Calculated properties

compound; symmetry; functional; E_inv (HSE06, negative for inverted bands) [eV]; HSE06+SOC band gap [eV]; topological gap (HSE06) [eV]
BiSbTe3; R-3m; HSE06 with spin-orbit coupling; -0.43; 0.12; 0.12